Computed values

Q: What does r2SCAN+rVV10 give for NaSnN (11-20) (R3m)?
A: The E_surf is 1.01 J/m^2.

Q: What does HSE06 give for InGaAsSb (Pmm2) (-3% uniaxial strain parallel to [100])?
A: The theoretical bandgap energy is 0.00 eV.

Q: What does PBEsol give for Mg2Cd2HgTe5 (R3m) (at p = 3 GPa)?
A: The average volume per atom is 31.7 Å³/atom.

Q: What does r2SCAN + spin-orbit coupling give for TaRuAs (F-43m) (remark: The undoped crystal's own electrons and holes change the coefficient by 10 μV/K or more up to 10¹⁹ per cm³ at 900 K, and the second set's often at heavier doping and lower temperature too. Those values hang on the gap, and on giving electrons and holes the same relaxation time. r2SCAN usually makes a gap too narrow. HSE06 gives these bands a gap of 1.32 eV)?
A: The intrinsic Seebeck coefficient at 600 K with DOS scattering is -629 μV/K and the intrinsic Seebeck coefficient at 900 K with DOS scattering is -428 μV/K.

Q: What does r2SCAN give for Ti3NbC (C2/m)?
A: The average interband dielectric loss factor ε″ over the 800–2500 nm band is 45.

Task: estimate the r2SCAN result for Sc3Rh2PdSn3 (P-62m).
Answer: real part of the dielectric function at 633 nm 7.7 and imaginary dielectric function ε2(633 nm) 22

Q: What does r2SCAN give for KNa3Pa2S6 (C2/m)?
A: The electron density-of-states effective mass is 5.8 m_e, the effective density of states in the conduction band at 300 K is 3.5e+20 cm^-3, the E(next same-spin CB) − E(lowest CB) is 0.06 eV, the mdh* is 21 m_e, the effective density of states in the valence band at 300 K is 2.4e+21 cm^-3 and the ΔE to next VB (same spin) is 0.07 eV.

Q: What does r2SCAN+rVV10 give for Li2Sn(BO3)2 (P-3)?
A: The energy separation between the two highest valence bands is 0.00 eV.

Q: What does r2SCAN+U give for CeBi2O4Te (P4/mmm)?
A: The O quadrupolar coupling magnitude is 2.49 MHz and the O NQR frequency ν_NQR (highest line) is 0.660 MHz.

Q: What does PET-OMat-S (machine-learned potential) give for Ti4TaCo3 (P4/mmm) (remark: without LO-TO splitting)?
A: The maximum zone-center phonon frequency (no LO-TO splitting) is 301 cm-1.

Q: What does r2SCAN give for Pt6CuSb (P4/mmm)?
A: The free-carrier plasma frequency is 3.91 eV, the √⟨v_F²⟩ is 3.41 ×10⁵ m/s, the ρλ is 11.8 ×10⁻¹⁶ Ω m², the ħω_p,min is 3.79 eV, the ħω_p (max) is 3.97 eV and the electrical resistivity times electron mean free path (ρ·λ) for transport along the best axis is 11.7 ×10⁻¹⁶ Ω m².

Q: What does r2SCAN give for Y2Pd6B (R-3m)?
A: The interband ε2 at 3 eV is 17 and the interband ε2 at 5 eV is 8.7.

Q: What does r2SCAN give for Cs2Se5 (C2/m)?
A: The r2SCAN Eg w/o SOC is 1.16 eV.

Task: estimate the r2SCAN result for SrMg6Zn2 (P4/mmm).
Answer: electron occupation of the 3d subshell per zinc atom 10 and EF-referenced center of mass of the occupied Zn 3d partial DOS -7.34 eV

Q: What does r2SCAN give for the (212) surface of Fe2NiPt (P4/mmm)?
A: The E_surf is 2.28 J/m^2.

Task: estimate the HSE06 + spin-orbit coupling result for electrons in AgMg2AlS4 (I-42m).
Answer: thermopower at 300 K for a doping level of 1e+18 cm⁻³ -320 μV/K, thermopower at 300 K for a doping level of 1e+19 cm⁻³ -141 μV/K and thermopower at 300 K for a doping level of 1e+20 cm⁻³ -38 μV/K